Within DFT (r2SCAN), orthorhombic Ni3Ge2 (Pnma) is found to have a total magnetic moment of 0.00 μB/formula unit.

trigonal VTiZr2S8 (P-3m1) was studied in SCAN (remark: another spin order may be lower), where its total magnetic moment equals 1.00 μB/formula unit.

Within DFT (r2SCAN), hexagonal GaYC3 (P6/mmm) is found to have a total magnetic moment of 0.00 μB/formula unit.

orthorhombic Sn2InV9 (Cmcm) was studied in DFT (PBEsol), where its total magnetic moment equals 0.00 μB/formula unit.

Within DFT (r2SCAN), Tl2Sc3Ta8C4S14 (P-3) is found to have a total magnetic moment of 0.00 μB/formula unit.

Within DFT (PBEsol), triclinic MnMg2N3 (P-1) is found to have a total magnetic moment of 0.00 μB/formula unit.

Ra2ScUO6 (Fm-3m) was studied in r2SCAN+U, where its total magnetic moment equals 0.00 μB/formula unit.

orthorhombic NbTaBaSe4 (Pbcm) was studied in hybrid DFT (HSE06), where its total magnetic moment equals 0.00 μB/formula unit.

trigonal PbGeBrF3 (P3m1) was studied in DFT (r2SCAN), where its total magnetic moment equals 0.00 μB/formula unit.

hexagonal HgLa3 (P63/mmc) was studied in DFT (PBEsol), where its total magnetic moment equals 0.00 μB/formula unit.

Within DFT (r2SCAN), hexagonal Rh6CeSi4 (P-6m2) (remark: the magnetic order is undecided) is found to have a total magnetic moment of 0.00 μB/formula unit.

dolomite-type MnSnB2O6 was studied in DFT (PBE), where its total magnetic moment equals 0.00 μB/formula unit.